Calculated properties

BaMnB2O5 in P21/c | r2SCAN+U | C$_{V}$,m at 50 K: 29.7 J/(mol K) | C$_{V}$,m at 100 K: 72.0 J/(mol K) | C$_{V}$,m at 200 K: 118.8 J/(mol K) | C$_{V}$,m at 298 K: 146.7 J/(mol K) | C$_{V}$,m at 600 K: 190.8 J/(mol K) | C$_{V}$,m at 1000 K: 209.7 J/(mol K)
MgAl3O in P3m1 | PET-MAD, harmonic, on a structure that the potential relaxed and DFT didn't | MLIP ratio of the top to the bottom of the first phonon gap (1 if gapless): 1.16 | MLIP zero-point energy E$_{ZPE}$: 53.6 meV/atom | vibrational entropy at 298 K by a learned potential: 110.0 J/(mol K)